Simulation summary

Formula; Space group; Theory; Remark; Direct optical absorption onset E_onset at 1 μm⁻¹ [eV]; Calculated E_onset − Eg [eV]; Direct optical absorption onset E_onset at 10 μm⁻¹ [eV]; Direct contribution to the absorption coefficient at 589 nm [per μm]; Theoretical maximum power conversion efficiency of a 0.5 μm thick solar cell from direct absorption [%]
Cs3BiBr6; P42/m; r2SCAN+rVV10 shifted to the HSE06 gap; -; 4.37; 0.14; 4.43; 0.00; 0.0
Tl2NiCl2F2; C2/m; r2SCAN+U+rVV10 shifted to the HSE06 gap; -; 4.29; 0.24; 4.71; 0.00; 0.0
K2CuFe(CN)6; C2/m; r2SCAN shifted to the HSE06 gap; -; 3.25; 0.07; 3.32; 0.00; 2.1
NaNiInCl6; P-31c; r2SCAN+U shifted to the HSE06 gap; -; 4.88; 0.22; 5.00; 0.00; 0.0
LiBaIrF6; P312; r2SCAN shifted to the HSE06 gap; -; 4.76; 0.06; 8.79; 0.00; 0.0
TlPbDyBr6; P-31c; r2SCAN+rVV10 shifted to the HSE06 gap; 4f levels left out; 4.41; 0.07; 4.78; 0.00; 0.0
K5AsS4Br2; Amm2; r2SCAN+rVV10 shifted to the HSE06 gap; -; 3.89; 0.50; 4.35; 0.00; 0.4
orthorhombic thallium cadmium sulfate; -; r2SCAN shifted to the HSE06 gap; -; 6.08; 0.09; 6.21; 0.00; 0.0